DFT results

r²SCAN run on Ca3Pt2In2 (Pbcm) finished: nearest neighbours (Pt–In) = 2.71 Å, nearest neighbours (Ca–Pt) = 3.02 Å, nearest neighbours (Ca–In) = 3.20 Å
r²SCAN run on AuAsF6 (C2/c) finished: energy above hull = 52 meV/atom, cohesive energy = 3.27 eV/atom, density = 5.47 g/cm³, formation energy with spin-orbit coupling = -1.805 eV/atom